First-principles data

| Crystal | Symmetry | Theory | Result |
|---|---|---|---|
| Ba2LaBiO6 | P21/c | r²SCAN | cell volume V (20 atoms) 341.0 Å³; volume per atom 17.05 Å³ |
| cubic VSrO3 | Pm-3m | MACE-MPA-0 (machine-learned potential) | cell volume V 60.35 Å³; number of formula units Z 1 |
| Ni6GeSi | P4/mmm | GGA-PBE | cell volume V 88.84 Å³; number of atoms in the cell 8; volume per atom 11.11 Å³ |
| SnSi6C3 | Cm | GGA-PBEsol | cell volume V (Z = 2) 273.4 Å³ |
| PbBaF2Br2 | P4mm | MS1 | cell volume V 145.9 Å³; number of formula units Z 1; volume per atom 24.32 Å³ |
| Rb2K2NaF5 | C2/m | r2SCAN+SOC | cell volume V (20 atoms) 376.0 Å³; volume per atom 18.80 Å³ |
| InRh2Co | Fm-3m | MACE-MPA-0 (machine-learned potential) | cell volume V (16 atoms) 240.9 Å³ |
| BaCs2 | P6_3/mmc | r2SCAN+rVV10 | cell volume V 528.2 Å³; number of atoms in the cell 6 |